monoclinic HgBe3S2Te2 in Cm | PBEsol | cell volume V 661.1 Å³ | number of formula units Z 4
monoclinic CdSbGaS4 in C2 | PBE | cell volume V 370.3 Å³ | number of formula units Z 2
tetragonal TiIrRhIn in I-4m2 | PET-MAD-S 1.6 (machine-learned potential) | cell volume V (8 atoms) 124.8 Å³ | volume per atom 15.60 Å³
tetragonal SrSc4Au4 in P4/nmm | r2SCAN | cell volume V 403.7 Å³ | number of formula units Z 2 | volume per atom 22.43 Å³